Simulation summary

Calculations on La2MgTiO6 (space group C2/m) with DFT-r2SCAN yield a modulus of rigidity of 85.4 GPa, a modulus of elasticity of 218 GPa, a Poisson ratio of 0.28, a theoretical density of 6.09 g/cm3, an incompressibility K of 161 GPa and a universal anisotropic index of 0.25.
With r2SCAN+U, we obtain for FeCsO₂ (space group Cmce) a modulus of rigidity of 10 GPa and a modulus of elasticity of 28 GPa.
Calculations on CoZnMg₆O₈ (space group P4/mmm) with r2SCAN+U yield a modulus of rigidity of 119 GPa, a modulus of elasticity of 291 GPa, a Poisson ratio of 0.22, a theoretical density of 4.39 g/cm3, an incompressibility K of 173 GPa and a universal anisotropic index of 0.15.
With DFT-r2SCAN, we obtain for VSi (space group P2₁3) a modulus of rigidity of 85 GPa and a modulus of elasticity of 223 GPa.
Calculations on AlNi₈Sc₃ (space group R3m) with DFT-r2SCAN yield a modulus of rigidity of 63.6 GPa, a modulus of elasticity of 169 GPa, a Poisson ratio of 0.33, a theoretical density of 6.73 g/cm3, an incompressibility K of 162 GPa and a universal anisotropic index of 0.36.
Calculations on Rh₅MnSc₂B₂ (space group P4/mbm) with DFT-r2SCAN yield a modulus of rigidity of 95.2 GPa, a modulus of elasticity of 246 GPa, a Poisson ratio of 0.29, a theoretical density of 8.53 g/cm3, an incompressibility K of 199 GPa and a universal anisotropic index of 0.05.
With DFT-r2SCAN, we obtain for AgIrSr₂N (space group P4/mmm) a modulus of rigidity of 39.0 GPa, a modulus of elasticity of 99.6 GPa, a Poisson ratio of 0.28, a theoretical density of 7.28 g/cm3, an incompressibility K of 64.2 GPa and a universal anisotropic index of 2.7.
With DFT-r2SCAN, we obtain for Al₇Ag₄Ca₃ (space group C2/m) a modulus of rigidity of 36 GPa and a modulus of elasticity of 92 GPa.
With DFT-r2SCAN, we obtain for OsY₃ (space group Pnma) a modulus of rigidity of 31.1 GPa, a modulus of elasticity of 80.8 GPa, a Poisson ratio of 0.30, a theoretical density of 7.06 g/cm3, an incompressibility K of 66.6 GPa and a universal anisotropic index of 0.25.
With DFT-r2SCAN, we obtain for Nd₄PbTe₃ (space group Cmmm) a modulus of rigidity of 32 GPa and a modulus of elasticity of 80 GPa.
With DFT-r2SCAN, we obtain for ScHfRu2 (space group Fm-3m) a modulus of rigidity of 88.1 GPa, a modulus of elasticity of 228 GPa, a Poisson ratio of 0.29, a theoretical density of 10.7 g/cm3, an incompressibility K of 184 GPa and a universal anisotropic index of 0.39.
Calculations on Ta₅Ti₇C₉ (space group Cm) with DFT-r2SCAN yield a modulus of rigidity of 179 GPa and a modulus of elasticity of 434 GPa.
Calculations on ErLiGe (space group P6̄2m) with DFT-r2SCAN yield a modulus of rigidity of 54.7 GPa, a modulus of elasticity of 129 GPa, a Poisson ratio of 0.18, a theoretical density of 6.93 g/cm3, an incompressibility K of 65.8 GPa and a universal anisotropic index of 0.23.
With DFT-r2SCAN, we obtain for Ru₂MoHf₃ (space group P4/mmm) a modulus of rigidity of 88.5 GPa, a modulus of elasticity of 231 GPa, a Poisson ratio of 0.30, a theoretical density of 13.4 g/cm3, an incompressibility K of 194 GPa and a universal anisotropic index of 0.11.
Calculations on Y2Mo3O12 (space group P-1) with DFT-r2SCAN yield a modulus of rigidity of 34 GPa and a modulus of elasticity of 89 GPa.
Calculations on double perovskite TaLa₂LiO₆ with DFT-r2SCAN yield a modulus of rigidity of 57.5 GPa, a modulus of elasticity of 145 GPa, a Poisson ratio of 0.27, a theoretical density of 7.21 g/cm3, an incompressibility K of 101 GPa and a universal anisotropic index of 0.52.
With DFT-r2SCAN, we obtain for ScTi (space group Pbcm) a modulus of rigidity of 42 GPa and a modulus of elasticity of 104 GPa.
Calculations on MAX-phase GaTa₂C with DFT-r2SCAN yield a modulus of rigidity of 122 GPa and a modulus of elasticity of 307 GPa.
Calculations on WP₄O₁₂ (space group C2/c) with r2SCAN+U yield a modulus of rigidity of 33.2 GPa, a modulus of elasticity of 82.7 GPa, a Poisson ratio of 0.25, a theoretical density of 3.57 g/cm3, an incompressibility K of 39.9 GPa and a universal anisotropic index of 5.5.
Calculations on Ta₂ThO₇ (space group C2/m) with DFT-r2SCAN yield a modulus of rigidity of 57.9 GPa, a modulus of elasticity of 158 GPa, a Poisson ratio of 0.36, a theoretical density of 9.37 g/cm3, an incompressibility K of 182 GPa and a universal anisotropic index of 4.1.
With DFT-r2SCAN, we obtain for Sn₅Pd₂La₄ (space group C2/m) a modulus of rigidity of 33.6 GPa, a modulus of elasticity of 86.4 GPa, a Poisson ratio of 0.29, a theoretical density of 7.47 g/cm3, an incompressibility K of 67.5 GPa and a universal anisotropic index of 0.37.
Calculations on IrCoBaP₂ (space group I4̄m2) with DFT-r2SCAN yield a modulus of rigidity of 60.1 GPa, a modulus of elasticity of 151 GPa, a Poisson ratio of 0.26, a theoretical density of 7.95 g/cm3, an incompressibility K of 100 GPa and a universal anisotropic index of 0.47.
Calculations on InZn₄Au₃La₂ (space group P4̄m2) with DFT-r2SCAN yield a modulus of rigidity of 20.1 GPa, a modulus of elasticity of 56.2 GPa, a Poisson ratio of 0.39, a theoretical density of 9.80 g/cm3, an incompressibility K of 88.8 GPa and a universal anisotropic index of 0.96.
Calculations on Cu₂Ni₄La₃ (space group C2/m) with DFT-r2SCAN yield a modulus of rigidity of 22.6 GPa, a modulus of elasticity of 62.3 GPa, a Poisson ratio of 0.38, a theoretical density of 7.71 g/cm3, an incompressibility K of 86.0 GPa and a universal anisotropic index of 1.2.